DFT results

Calculations on Tb2Co3Ga9 (Cmcm) with r2SCAN meta-GGA yield a Tb 5d projected DOS at the Fermi level (states/eV per Tb atom) of 0.48, a Co 3d projected DOS at the Fermi level (states/eV per Co atom) of 0.75, a Ga 4s projected DOS at the Fermi level (states/eV per Ga atom) of 0.022 and a Ga 4p projected DOS at the Fermi level (states/eV per Ga atom) of 0.16. With r2SCAN meta-GGA, we obtain for Dy3Pt2Ga9 (Immm) a Dy 5d projected DOS at the Fermi level (states/eV per Dy atom) of 0.51, a Pt 5d projected DOS at the Fermi level (states/eV per Pt atom) of 0.17, a Ga 4s projected DOS at the Fermi level (states/eV per Ga atom) of 0.034 and a Ga 4p projected DOS at the Fermi level (states/eV per Ga atom) of 0.16. With r2SCAN meta-GGA, we obtain for TaRh5Zn4 (#123) a Ta 5d projected DOS at the Fermi level (states/eV per Ta atom) of 0.57, a Rh 4d projected DOS at the Fermi level (states/eV per Rh atom) of 0.48 and a Zn 3d projected DOS at the Fermi level (states/eV per Zn atom) of 0.014. Calculations on ScNbMn4 (#160) with r2SCAN meta-GGA yield a Sc 3d projected DOS at the Fermi level (states/eV per Sc atom) of 0.57, a Nb 4d projected DOS at the Fermi level (states/eV per Nb atom) of 0.99 and a Mn 3d projected DOS at the Fermi level (states/eV per Mn atom) of 0.52. Calculations on Y3Fe2Co7 (#166) with r2SCAN meta-GGA yield an Y 4d projected DOS at the Fermi level (states/eV per Y atom) of 0.42, a Fe 3d projected DOS at the Fermi level (states/eV per Fe atom) of 0.36 and a Co 3d projected DOS at the Fermi level (states/eV per Co atom) of 0.60. With r2SCAN meta-GGA, we obtain for Pd4Au (Immm) a Pd 4d projected DOS at the Fermi level (states/eV per Pd atom) of 1.39 and an Au 5d projected DOS at the Fermi level (states/eV per Au atom) of 0.32. With r2SCAN meta-GGA, we obtain for Hf5TaFe4 (#123) a Hf 5d projected DOS at the Fermi level (states/eV per Hf atom) of 0.38, a Ta 5d projected DOS at the Fermi level (states/eV per Ta atom) of 0.87 and a Fe 3d projected DOS at the Fermi level (states/eV per Fe atom) of 0.38. Calculations on Rh2NbGe (I4/mmm) with r2SCAN meta-GGA yield a Rh 4d projected DOS at the Fermi level (states/eV per Rh atom) of 0.52, a Nb 4d projected DOS at the Fermi level (states/eV per Nb atom) of 0.72, a Ge 4s projected DOS at the Fermi level (states/eV per Ge atom) of 0.015 and a Ge 4p projected DOS at the Fermi level (states/eV per Ge atom) of 0.20.